Calculated properties

FeCu₂Al₃ [P4/mmm, tetragonal] / r²SCAN / calculated band gap: 0.00 eV
AgPb₂TeO₆ [R3, rhombohedral] / r²SCAN / energy of formation: -0.96 eV per atom